At the r2SCAN level, LiPrSn intermetallic (P63mc) shows a R(450 nm) of 38 %, a R(550 nm) of 44 %, a R(633 nm) of 50 % and a R(650 nm) of 50 %. According to r2SCAN, Ca2AuGa intermetallic (Amm2) has a R(450 nm) of 43 %, a R(550 nm) of 58 %, a R(633 nm) of 62 % and a R(650 nm) of 64 %. According to r2SCAN, Zn3Ga2 intermetallic (R-3m) has a R(450 nm) of 91 %, a R(550 nm) of 91 %, a R(633 nm) of 90 % and a R(650 nm) of 90 %. At the r2SCAN level, Ti3Ni4Si4 (Immm) shows a R(450 nm) of 47 %, a R(550 nm) of 53 %, a R(633 nm) of 54 % and a R(650 nm) of 54 %. According to r2SCAN, YSc3Ir4 intermetallic (P4/mmm) has a R(450 nm) of 31 %, a R(550 nm) of 54 %, a R(633 nm) of 66 % and a R(650 nm) of 68 %. According to r2SCAN, SrPdAg3 intermetallic (P21/m) has a R(450 nm) of 48 %, a R(550 nm) of 56 %, a R(633 nm) of 67 % and a R(650 nm) of 69 %. At the r2SCAN level, Sc4MgPtCu2 intermetallic (R-3m) shows a R(450 nm) of 40 %, a R(550 nm) of 51 %, a R(633 nm) of 51 % and a R(650 nm) of 52 %. According to r2SCAN, La3Ni4In7 intermetallic (C2/m) has a R(450 nm) of 51 %, a R(550 nm) of 53 %, a R(633 nm) of 58 % and a R(650 nm) of 59 %. At the r2SCAN level, La7Co2Zn2 intermetallic (Cmmm) shows a R(450 nm) of 57 %, a R(550 nm) of 58 %, a R(633 nm) of 59 % and a R(650 nm) of 58 %. According to r2SCAN, Sr3Mg7Au4 intermetallic (C2/m) has a R(450 nm) of 69 %, a R(550 nm) of 74 %, a R(633 nm) of 75 % and a R(650 nm) of 75 %. At the r2SCAN level, LaNi2Ga5 intermetallic (Immm) shows a R(450 nm) of 50 %, a R(550 nm) of 54 %, a R(633 nm) of 57 % and a R(650 nm) of 57 %. According to r2SCAN, Y2MnCuC (P4/mmm) has a R(450 nm) of 40 %, a R(550 nm) of 45 %, a R(633 nm) of 40 % and a R(650 nm) of 42 %. According to r2SCAN, HfIr2Al3 intermetallic (Pmc21) has a R(450 nm) of 45 %, a R(550 nm) of 44 %, a R(633 nm) of 45 % and a R(650 nm) of 46 %. According to r2SCAN, YHfNi intermetallic (P4/nmm) has a R(450 nm) of 46 %, a R(550 nm) of 46 %, a R(633 nm) of 50 % and a R(650 nm) of 50 %. According to r2SCAN, TiV4Cr (P4/mmm) has a R(450 nm) of 53 %, a R(550 nm) of 52 %, a R(633 nm) of 53 % and a R(650 nm) of 54 %. At the r2SCAN+rVV10 level, GaSn2Bi intermetallic (R3m) shows a R(450 nm) of 79 %, a R(550 nm) of 70 %, a R(633 nm) of 74 % and a R(650 nm) of 74 %. According to r2SCAN, Sr2CaSn9 intermetallic (P4/mmm) has a R(450 nm) of 80 %, a R(550 nm) of 84 %, a R(633 nm) of 84 % and a R(650 nm) of 83 %.